Calculated properties

Q: What does r²SCAN+rVV10 give for cadmium monochloride (CdCl) (C2/m)?
A: The total magnetic moment per formula unit is 0.00 μB.

Q: What does r²SCAN+rVV10 give for TlRuF6 (R-3)?
A: The magnetic moment is 0.00 μB per formula unit.

Task: estimate the r²SCAN+rVV10 result for Al2SeS2 (I41md).
Answer: magnetic moment 0.00 μB per formula unit

Q: What does DFT-PBEsol give for MnCuZn6 (P4/mmm) (remark: doubtful: it relaxed to a cell whose proportions differ from the given one's by over 8%)?
A: The total spin moment is 2.91 μB/formula unit.

Q: What does DFT-r2SCAN give for BaSc3S4 (R-3m)?
A: The total magnetic moment per formula unit is 0.00 μB.

Task: estimate the WC result for CsCrS2 (Immm) (remark: other calculations of this phase find no net moment).
Answer: net moment per formula unit 2.99 μB

Q: What does DFT-r2SCAN give for La12Ag5In (Immm)?
A: The net moment is 1.24 μB/formula unit.

Task: estimate the r²SCAN-L result for Rh5Fe (P4/mmm) (remark: not the ground state).
Answer: magnetic moment per formula unit 2.78 μB

Task: estimate the PBE+U result for Cs2K2Fe3O6 (C2/m).
Answer: magnetic moment 0.00 μB/formula unit

Task: estimate the DFT-PBEsol result for FePdAgIn (F-43m) (remark: another spin order may be lower).
Answer: magnetic moment 3.17 μB per formula unit

Task: estimate the DFT-r2SCAN result for GdRh2B2C (I4/mmm) (remark: the magnetic order is undecided).
Answer: net magnetic moment 6.98 μB per formula unit

Task: estimate the DFT-r2SCAN result for mercury(II) molybdate (HgMoO4) (Pmn21).
Answer: total magnetic moment per formula unit 0.00 μB

Q: What does DFT-r2SCAN give for Ru2Al2Si (I4mm)?
A: The magnetic moment is 0.00 μB per formula unit.

Q: What does DFT-r2SCAN give for Ga2Al3Ge4 (P-3m1)?
A: The magnetic moment per formula unit is 0.00 μB.

Q: What does DFT-r2SCAN give for CdCo2O3 (Cm) (remark: another spin order may be lower)?
A: The magnetic moment per formula unit is 6.01 μB.

Q: What does DFT-r2SCAN give for Co2Ni6Cu3 (R-3m) (remark: the magnetic order is undecided)?
A: The total spin moment is 7.22 μB per formula unit.

Task: estimate the rMS-RPBEl result for L21 Fe2MnGa (Fm-3m) (remark: not the ground state).
Answer: net moment 5.68 μB/formula unit

Q: What does DFT-r2SCAN give for Pd15MoSe32 (P-1) (remark: the magnetic order is undecided)?
A: The total spin moment per formula unit is 2.66 μB.

Task: estimate the DFT-PBE result for KLiO (C2/c).
Answer: net moment per formula unit 0.00 μB

Task: estimate the DFT-r2SCAN result for Zr2CH (P3m1).
Answer: magnetic moment 0.6 μB per formula unit

Q: What does r²SCAN+rVV10 give for AgBi2O2(PO4) (P21)?
A: The magnetic moment is 0.00 μB per formula unit.

Task: estimate the DFT-PBE result for manganese chromate (MnCrO4) (Cmcm).
Answer: net magnetic moment 0.00 μB per formula unit

Task: estimate the r²SCAN+rVV10 result for MgIn2Te2Se2 (C2).
Answer: total magnetic moment per formula unit 0.00 μB

Q: What does PBE+U give for NaPbMnF6 (P321) (remark: another spin order may be lower)?
A: The magnetic moment is 4.00 μB per formula unit.